[PBEsol] Hf₄N (Pm3̄m, #221), under uniaxial strain of -2.25% in the [001] direction, other dimensions fixed (remark: without LO-TO splitting): highest-frequency Γ mode without LO–TO splitting = 570 cm⁻¹
[r2SCAN] Sc₂Mg₂Fe (I4/mmm, #139): largest sphere-integrated spin magnetic moment = 2.37 μ_B
[r2SCAN+rVV10] C16H14FeN6S4 (P-1), (10-1) surface, ending in S over S (out of CS), C (out of CS), H, C and H3N: outward relaxation of surface S atoms relative to the slab center = -0.58 Å
[r2SCAN+U] BaFe₂TiO₆ (C2/c, #15): net magnetization = 0.00 μ_B/atom
[PBEsol] LaY₂NC₂ (P3̄m1, #164): mass density = 5.940 g/cm3, nearest-neighbor distance averaged over all atoms = 2.522 Å, lattice constant a = 3.568 Å, cell length c = 8.994 Å, average distance from the Y site to its 6 nearest neighbors = 2.507 Å
[HSE06 + spin-orbit coupling] vacancy-ordered double perovskite cesium zirconium chloride, hole carriers: absolute Seebeck coefficient S(T = 300 K) at doping level N = 1e+18 cm⁻³ = 735 μV K⁻¹, absolute Seebeck coefficient S(T = 300 K) at doping level N = 1e+19 cm⁻³ = 537 μV K⁻¹, absolute Seebeck coefficient S(T = 300 K) at doping level N = 1e+20 cm⁻³ = 341 μV K⁻¹, absolute Seebeck coefficient S(T = 300 K) at doping level N = 1e+21 cm⁻³ = 153 μV K⁻¹
[r2SCAN] Ba₂CuN₂ (I4/mmm, #139): mean atomic volume = 21.5 Å^3/atom
[PET-OMat-S (machine-learned potential)] ZrTiRh (P4/nmm): softest optical mode frequency at q = 0 (negative if unstable) = 84.74 cm⁻¹
[r2SCAN + spin-orbit coupling] Ag2GeO3 (Cmc21) (remark: The undoped crystal's own electrons and holes change the coefficient by 10 μV/K or more up to 10¹⁸ per cm³ at 300 K, up to 10²⁰ at 600 K and up to 10²⁰ at 900 K, and the second set's often at heavier doping and lower temperature too. Those values, of which some even have their sign reversed, hang on the gap, and on giving electrons and holes the same relaxation time. r2SCAN usually makes a gap too narrow. HSE06 gives these bands a gap of 1.18 eV): intrinsic Seebeck coefficient along the a axis at 300 K = -180 μV K⁻¹, intrinsic Seebeck coefficient along the a axis at 600 K = -102 μV K⁻¹, intrinsic Seebeck coefficient along the a axis at 900 K = -85 μV K⁻¹, undoped b-axis Seebeck coefficient at 300 K = -388 μV K⁻¹, undoped b-axis Seebeck coefficient at 600 K = -235 μV K⁻¹, undoped b-axis Seebeck coefficient at 900 K = -188 μV K⁻¹
[SevenNet-l3i5 (machine-learned potential)] LaPtGe₂As (I4mm, #107) (remark: doubtful: it relaxed to a cell whose proportions differ from the given one's by over 8%): softest optical mode frequency at q = 0 (negative if unstable) = 25.65 cm⁻¹
[r2SCAN with HSE06 band edges] Ga4SnO7 (Pmn21), In on Sn's site: spectral width of the emission at T = 300 K (h⁺ capture, initial q = -1) = 0.59 eV
[r2SCAN] Ti₅Si₃B (P6₃/mcm, #193): L* (CIELAB colour) = 77, a* value = -3, b* = 3, CIELAB chroma = 4
[r2SCAN] TaMn2 (P63/mmc): electric field gradient Vzz at Ta = -8.16 ×10²¹ V/m², Ta quadrupolar asymmetry parameter ηQ = 0.88, abs(CQ) for Ta = 625 MHz, highest zero-field quadrupole resonance frequency of the Ta nuclei = 123 MHz
[r2SCAN+rVV10] Cs4In3PuBr12 (Im-3m): formation energy from the elements = -1.56 eV atom⁻¹
[HISS+SOC] WPtRu (P4/nmm, #129): electronic density of states near the Fermi level (within about 0.2 eV) = 0.434 states/eV per atom
[r2SCAN] PdPt₁₀In₆ (C2/m, #12): formation energy from the elements = -0.49 eV atom⁻¹
[r2SCAN] Y₂TeO₆ (P2₁/c, #14), 600 K: κ_lat (a axis) = 2.7 W/(m·K), κL along b = 2.5 W/(m·K), κL,c = 1.5 W/(m·K)
[GLLB-SC] mercury selenide (HgSe) (P3₂21, #154), under uniaxial strain of -2.25% in the [11̄00] direction, other dimensions fixed: calculated energy gap = 2.19 eV [experiment: unstrained HgSe (F-43m): band gap = 0.0 eV (zero-gap material)]
[r2SCAN+rVV10] TlSbP₂S₆ (P2₁, #4): ⟨q_Bader⟩(Tl) = 0.68 e, ⟨q_Bader⟩(Sb) = 1.32 e, ⟨q_Bader⟩(P) = 1.37 e, ⟨q_Bader⟩(S) = -0.79 e
[HSE06+BSE] beta-cristobalite SiO2 (I-42d): lowest direct exciton binding energy = 1.363 eV, real part of the complex refractive index at 589 nm with excitonic effects = 1.546 [experiment: SiO2 (amorphous): refractive index = 1.46 (infrared); SiO2 (α-quartz, P3121): exciton binding energy = 0.6 eV (single crystal, approximate, absorption edge minus first exciton peak)]
[rVV10] tin disulfide (SnS₂) (R3̄m, #166), under uniaxial strain of +4.5% in the [11̄00] direction, other dimensions fixed: elastic strain energy = 15.55 meV/atom, uniaxial stress σ (positive in tension) = 4.433 GPa
[HSE06] PbW₂O₈ (P2/c, #13): lattice thermal conductivity along the most conductive direction at 300 K from the Boltzmann transport equation with HSE06 = 6.65 W/(m·K)
[r2SCAN+rVV10] C₇H₉NO₆S (P1̄, #2): valence-band separation Ev1 − Ev2 = 0.05 eV
[r2SCAN] indium phosphide (InP), Sn_In–Be_In pair: binding energy of the complex for Be_In[−] + Sn_In[+] → (Be_In–Sn_In)[0] (energy released on pairing) = 0.28 eV
[r2SCAN] V₁₅Fe (Cmmm, #65), under 4 GPa: electronic density of states near the Fermi level (within about 0.4 eV) = 1.361 states/eV per atom
[r2SCAN+rVV10 shifted to the HSE06 gap] NaMgBr₃ (P6̄c2, #188): RI (long-wavelength limit) = 1.77, ε∞ = 3.14, refractive index at a wavelength of 589 nm = 1.80, static electronic birefringence = 0.018, Δn(589 nm) = 0.019, Abbe value = 37
[PET-MAD-S 1.6 (machine-learned potential)] ordered ZnSnBiP₀.₅As₀.₅ (P1, #1): K0 = 48 GPa
[r2SCAN] LaWN3 (R3m): effective mass of electrons = 0.57 m₀
[r2SCAN+rVV10] Er₅Bi₃ (Pnma, #62): 5d orbital population per Er atom (occupied states) = 2.2, erbium 5d band centre (filled states only, Fermi level at zero) = -1.96 eV, 6s orbital population per Bi atom (occupied states) = 1.6, bismuth 6s band centre (filled states only, Fermi level at zero) = -11.58 eV, 6p orbital population per Bi atom (occupied states) = 3.7, bismuth 6p band centre (filled states only, Fermi level at zero) = -3.20 eV
[r2SCAN] YFe₃Al₉ (C2/m, #12): resistivity–mean free path product along the worst axis = 28.9 ×10⁻¹⁶ Ω m², transport spin polarisation = 40 %
[r2SCAN with HSE06 band edges] Ca₂TiSnSi₂O₁₀ (P1̄, #2), Pr_Ca, at the allowed chemical potentials that minimize its formation energy (remark: further charges may be stable): formation energy (charge +1, Fermi level at VBM) = -3.23 eV
[r2SCAN] Fe₇Al (Pm3̄, #200): largest atomic magnetic moment = 2.90 μ_B, magnetisation μ0M = 2.17 T, absolute spin polarisation at the Fermi level = 58 %, ferromagnetic stabilization energy relative to the lowest competing magnetic order = 146 meV per magnetic atom